Calculated properties

## tetragonal Pb1 Th2 [I4/mcm]
linear response in PBEsol, with spin-orbit coupling results
λ with SOC: 0.34